Calculated properties

[r2SCAN+rVV10] Li2 Na1 O7 P2 Tl1 (C222₁): unit-cell volume = 660.4 Å³, number of atoms in the cell = 52
[LDA] CsCl-type PdMg (Pm-3m): unit-cell volume = 30.10 Å³, number of atoms in the cell = 2
[HSE06] GaAsSiO (P4/nmm): cell volume V (Z = 2) = 136.0 Å³
[vdW-DF-cx] Ga2 N3 Sc1 (P3m1): cell volume V (Z = 1) = 75.55 Å³
[MACE-MPA-0 (machine-learned potential)] Ag3 Au1 Ca2 Mg2 Zn2 (C2): volume of the unit cell (Z = 2) = 438.0 Å³
[r2SCAN] Ag2 O7 U2 (Imma): cell volume V = 683.3 Å³, number of formula units Z = 4
[r2SCAN] Co1 Cr1 Ir1 Pd1 Pt1 Zn3 (P4mm): volume of the conventional unit cell (Z = 4) = 428.5 Å³
[HISS] As1 P1 Zr3 (Cmcm): volume of the conventional unit cell = 397.4 Å³, number of formula units Z = 4